Calculated properties

We ran r²SCAN on AuInSnS3 (Cmcm, #63) and found that its minimum gold–sulfur bond distance d_min is 2.34 Å, its minimum indium–sulfur bond distance d_min is 2.63 Å and its minimum tin–sulfur bond distance d_min is 2.66 Å.

Experimentally, ZnTe (phase not stated) has an electron mass of 0.122 m_e (3.5 K, cyclotron resonance). When ZnTe (zinc telluride) (P4_2/mnm, #136) is calculated with r2SCAN+rVV10, the me* is 0.17 m_0.

When In3Ga4 (I4/mmm, #139) is calculated with r²SCAN, the average net Bader charge per In atom is 0.11 e and the average net Bader charge per Ga atom is -0.08 e.

We ran r²SCAN on RbK2LiGe3Si (Pmn2_1, #31) and found that its magnetic moment per atom is 0.0 μB/atom.